hexagonal Ca2 S1 Se1 (P-6m2) by r2SCAN → cell volume V (4 atoms) 120.0 Å³
trigonal Mo1 O8 W1 Zr1 (P3m1) by r2SCAN+D3(BJ) (remark: doubtful: it relaxed to a cell whose proportions differ from the given one's by over 8%) → cell volume V (11 atoms) 173.3 Å³
tetragonal Al1 Nb1 O6 Sr2 (P4/mmm) by CHGNet 0.3.0+D3(BJ) (machine-learned potential) → cell volume V (10 atoms) 122.6 Å³
monoclinic Cd1 S3 Se1 Zn3 (Cm) by PET-OMat-S (machine-learned potential) → cell volume V 359.6 Å³, number of formula units Z 2
orthorhombic Al2 Fe3 Si4 (Cmcm) by r2SCAN → cell volume V (36 atoms) 438.5 Å³, volume per atom 12.18 Å³
tetragonal Co3 Mn1 (P4/mmm) by MEAM (force field) → cell volume V 44.95 Å³, number of atoms in the cell 4
rhombohedral C5 Nb3 W2 (R-3m) by PBEsol → cell volume V (hexagonal axes) 320.9 Å³, number of formula units Z 3
orthorhombic B4 Co1 Fe2 La2 Pt1 (C222) by r2SCAN → cell volume V 281.9 Å³, number of formula units Z 2, volume per atom 14.10 Å³
tetragonal Te2 Ti1 (I4/mmm) by SCAN+rVV10 → cell volume V 300.8 Å³, number of atoms in the cell 12
rhombohedral Cd3 Te4 Zn1 (R3m) by r2SCAN → cell volume V (hexagonal axes) 805.3 Å³, number of formula units Z 3
D022 VAl3 (I4/mmm) by r2SCAN → cell volume V (Z = 2) 115.5 Å³, volume per atom 14.44 Å³
monoclinic Sb6 Se2 Te7 (C2/m) by r2SCAN+D3(BJ) → cell volume V 946.9 Å³, number of formula units Z 2, volume per atom 31.56 Å³
tetragonal Au1 Zn1 (P4/nmm) by HSEsol → cell volume V 62.76 Å³, number of atoms in the cell 4, volume per atom 15.69 Å³
triclinic Ba2 S3 Sn2 Te1 (P1) by r2SCAN → cell volume V (8 atoms) 245.8 Å³, volume per atom 30.72 Å³
monoclinic Mg2 Se1 Te3 Zn2 (Cm) by r2SCAN → cell volume V 469.6 Å³, number of atoms in the cell 16
Al2PSb (R3m) by PBEsol → cell volume V (hexagonal axes, 24 atoms) 589.4 Å³
tetragonal Br7 Ca2 Rb3 (I4/mmm) by r2SCAN+rVV10 → cell volume V (Z = 2) 884.9 Å³
cubic I1 Tl1 (Fm-3m) by PBE → cell volume V 361.8 Å³, number of formula units Z 4
tetragonal Ca2 In1 Ni1 (P4/mmm) by r2SCAN → cell volume V 95.11 Å³, number of atoms in the cell 4
hexagonal Cr1 Mo1 Pt6 (P-6m2) by PBEsol → cell volume V 118.0 Å³, number of formula units Z 1
cubic Al1 Hf1 Ir1 Mg1 (F-43m) by PET-MAD-S 1.6 (machine-learned potential) → cell volume V 262.8 Å³, number of formula units Z 4
tetragonal In2 Mn1 Te8 Zn4 (I-4m2) by r2SCAN+rVV10 → cell volume V (30 atoms) 930.9 Å³, volume per atom 31.03 Å³
orthorhombic Fe1 Li2 O4 (Pmn21) by r2SCAN+U → cell volume V 173.9 Å³, number of formula units Z 2
tetragonal Co2 Fe1 Sn1 (P4/mmm) by LDA (remark: doubtful: it relaxed to a cell whose proportions differ from the given one's by over 8%) → cell volume V (4 atoms) 49.07 Å³, volume per atom 12.27 Å³
rhombohedral Al5 In2 P7 (R3m) by PBEsol → cell volume V (hexagonal axes) 914.9 Å³, number of formula units Z 3
monoclinic O5 Ta2 (C2/c) by r2SCAN → cell volume V (28 atoms) 429.0 Å³, volume per atom 15.32 Å³
monoclinic Cd7 Se6 Te1 (C2/m) by r2SCAN → cell volume V (28 atoms) 668.3 Å³
orthorhombic As3 Mn4 P1 Pb4 (Pmm2) by PBEsol → cell volume V 239.5 Å³, number of atoms in the cell 12
monoclinic Cr1 F7 Fe2 (C2/m) by r2SCAN+U → cell volume V (40 atoms) 495.6 Å³
orthorhombic Au1 Hf1 Pd2 (Fmmm) by vdW-DF2 → cell volume V 293.1 Å³, number of atoms in the cell 16
cubic Li2 Pb1 Sn1 (F-43m) by r2SCAN → cell volume V (Z = 4) 388.3 Å³
hexagonal Br2 Te1 Zr2 (P63/mmc) by r2SCAN+D4 → cell volume V (Z = 2) 252.7 Å³